Compound; Symmetry; Theory; Result
Ta2WCN2; Amm2, No. 38; r²SCAN; "unit cell volume 136.2 Å³; number of atoms in the cell 12"
BaRuGe3; I4mm, No. 107; r²SCAN; "cell volume (Z = 2) 214.4 Å³; volume per atom 21.44 Å³"